Simulation summary

Compound  Functional  Remark  Computed band gap including tail states [eV]
amorphous La/Y-doped SiO$_{2}$ (15 cation % La and 9 cation % Y)  r²SCAN  a learned potential made the glass  4.545
amorphous Al-Mg-La-Si-O (cation ratio Al:Mg:La:Si = 38:32:21:9)  r²SCAN  a learned potential made the glass  4.098
amorphous La-Al-Si-O (cation ratio La:Al:Si = 44:39:17)  HSE06  a learned potential made the glass  5.413
amorphous Si$_{19.3}$La$_{18.6}$O$_{53.4}$N$_{8.7}$  HSE06  a learned potential made the glass  4.679
amorphous Si-Ta-Sc-O (cation ratio Si:Ta:Sc = 47:33:20)  HSE06  a learned potential made the glass  5.205
amorphous Al$_{22.6}$Si$_{17.1}$O$_{44.6}$N$_{15.7}$  HSE06  a learned potential made the glass  4.347
amorphous Si-Al-La-O (cation ratio Si:Al:La = 54:41:5)  r²SCAN  a learned potential made the glass  4.120
amorphous Si-La-Al-O (cation ratio Si:La:Al = 53:29:18)  r²SCAN  a learned potential made the glass  4.428